{"compound": "monoclinic B5C2N5", "space_group": "P2/c", "method": "DFT (r2SCAN)", "unit cell volume (72 atoms) [Å³]": 679.7}
{"compound": "atokite (Pd3Sn)", "method": "DFT (r2SCAN)", "unit cell volume (4 atoms) [Å³]": 64.37, "volume per atom [Å³]": 16.09}